When Mn3Pd12Si in P4/mmm is calculated with r2SCAN + SOC, the anisotropy constant K is -0.26 MJ/m³, the magnetic anisotropy ΔE is -0.13 meV per magnetic atom and the spin magnetization μ₀M is 0.73 T. When Fe$_3$Co$_2$Pt$_3$ in Immm is calculated with r2SCAN + SOC, the anisotropy constant K is 5.88 MJ/m³, the magnetic anisotropy ΔE is 0.77 meV per magnetic atom, the magnetic anisotropy field H$_K$ is 9.5 T, the dimensionless magnetic hardness (κ) is 1.74, the theoretical maximum energy product is 485 kJ/m³ and the spin magnetization μ₀M is 1.56 T. We ran r2SCAN + SOC on RbMnScS$_3$ in Cmcm and found that its anisotropy constant K is 0.063 MJ/m³ and its magnetic anisotropy ΔE is 0.057 meV per magnetic atom. When LaCrSeO$_6$ in P$\bar{3}$1c is calculated with r2SCAN + SOC, the anisotropy constant K is 0.059 MJ/m³ and the magnetic anisotropy ΔE is 0.042 meV per magnetic atom.